| crystal | space group | case | theory | remark | result |
|---|---|---|---|---|---|
| YPd5Te | P4/mmm, no. 123 | neutral Y monovacancy, periodic cell with 28 atoms | DFT-PBEsol | - | mean density of states in a window of roughly ±0.4 eV centred on E_F 0.366 states/eV per atom |
| SrYIr4 | F-43m, no. 216 | neutral Ir-on-Y antisite defect, periodic cell with 24 atoms | AM05 | - | mean density of states in a window of roughly ±0.4 eV centred on E_F 0.912 states/eV per atom |
| Ir3ZnGa2 | P4/mmm, no. 123 | - | hybrid DFT (HSE06) | - | mean density of states in a window of roughly ±0.4 eV centred on E_F 0.155 states/eV per atom |
| Mg2HfZrRh2Ga2 | P-4m2 | P-4m2 order with 100% unlike pairs | DFT-PBEsol | - | mean density of states in a window of roughly ±0.4 eV centred on E_F 0.443 states/eV per atom |
| Mg5Ag4Cu | P4/mmm, no. 123 | Zn dopant on an Ag site (8-fold site), substitution level 1/16 | DFT-PBEsol | - | mean density of states in a window of roughly ±0.4 eV centred on E_F 0.273 states/eV per atom |
| Hf2C | Fd-3m, no. 227 | - | DFT (r2SCAN) | - | mean density of states in a window of roughly ±0.4 eV centred on E_F 0.366 states/eV per atom |
| Co3Si | P63/mmc | Al substituting for Si, 1 in 6 | DFT (r2SCAN) | - | mean density of states in a window of roughly ±0.4 eV centred on E_F 0.908 states/eV per atom; spin polarisation near the Fermi level -60.96 %; net μ_spin per cell 23.57 Bohr magnetons; highest spin moment of any atom 1.436 Bohr magnetons |
| TiMnPt2 | I4/mmm, no. 139 | - | DFT-PBEsol | - | mean density of states in a window of roughly ±0.4 eV centred on E_F 0.766 states/eV per atom; spin polarisation near the Fermi level -32.03 %; highest Γ-point phonon frequency of the simulation cell 266.2 1/cm; highest spin moment of any atom 3.278 Bohr magnetons |
| MgLaZn | P31m, no. 157 | - | DFT (r2SCAN) | - | mean density of states in a window of roughly ±0.4 eV centred on E_F 0.812 states/eV per atom |
| In5Te6 | C2/m | - | v2-sregTM | - | mean density of states in a window of roughly ±0.4 eV centred on E_F 0.312 states/eV per atom |
| VNi | Pmma, no. 51 | - | MS-B86bl | - | mean density of states in a window of roughly ±0.4 eV centred on E_F 0.926 states/eV per atom |
| ZrCo6P4 | P-6m2, no. 187 | - | DFT (LDA) | - | mean density of states in a window of roughly ±0.4 eV centred on E_F 0.675 states/eV per atom |
| Pt2Ni3TiAl6 | Amm2, no. 38 | uniaxially strained by +0.75% along [100] | DFT (LDA) | doubtful: the average over energy may be far from the value at the Fermi level itself, and can even change the other way | mean density of states in a window of roughly ±0.4 eV centred on E_F 0.475 states/eV per atom |
| Co4NiSi10 | I4/mmm, no. 139 | Mn dopant on a Co site (site 1 of 2), x_Mn = 25% | DFT (r2SCAN) | - | mean density of states in a window of roughly ±0.4 eV centred on E_F 0.256 states/eV per atom; spin polarisation near the Fermi level -9.30 %; net μ_spin per cell 2.528 Bohr magnetons; highest spin moment of any atom 2.645 Bohr magnetons |
| Pd2Te3 | R-3m, no. 166 | neutral Te-on-Pd antisite defect, periodic cell with 35 atoms | DFT-PBEsol | - | mean density of states in a window of roughly ±0.4 eV centred on E_F 0.516 states/eV per atom |
| Pd3Cu2Sb | Cmmm, no. 65 | - | DFT (r2SCAN) | - | mean density of states in a window of roughly ±0.4 eV centred on E_F 0.354 states/eV per atom |
| Mn8Si | I4/mmm, no. 139 | - | DFT-PBEsol | - | mean density of states in a window of roughly ±0.4 eV centred on E_F 1.252 states/eV per atom |
| CrRhAs | P31m, no. 157 | Mo dopant on a Cr site, substitution level 1/9 | DFT (r2SCAN) | not the ground state | mean density of states in a window of roughly ±0.4 eV centred on E_F 0.561 states/eV per atom; spin polarisation near the Fermi level 24.92 %; net μ_spin per cell 29.85 Bohr magnetons; highest spin moment of any atom 3.659 Bohr magnetons |
| Co2NiCuAl4 | P4mm | Rh substituting for Co (site 2 of 2), 1 in 8 | DFT-PBEsol | - | mean density of states in a window of roughly ±0.4 eV centred on E_F 0.392 states/eV per atom; spin polarisation near the Fermi level 1.17 % |
| La2CoIr3 | R-3m, no. 166 | - | hybrid DFT (HSE06) | - | mean density of states in a window of roughly ±0.4 eV centred on E_F 0.507 states/eV per atom; highest Γ-point phonon frequency of the simulation cell 204.9 1/cm |
| titanium nitride | - | - | DFT (r2SCAN) | - | mean density of states in a window of roughly ±0.4 eV centred on E_F 0.412 states/eV per atom |
| MgHfZn2 | Fm-3m, no. 225 | Au dopant on a Zn site, substitution level 1/16 | r²SCAN+SOC | - | mean density of states in a window of roughly ±0.4 eV centred on E_F 0.299 states/eV per atom |
| Mg4NiZn | Fmmm, no. 69 | - | optB88-vdW | - | mean density of states in a window of roughly ±0.4 eV centred on E_F 0.410 states/eV per atom |
| CuAl2-type Ta2Ni | I4/mcm | - | DFT (LDA) | - | mean density of states in a window of roughly ±0.4 eV centred on E_F 0.941 states/eV per atom |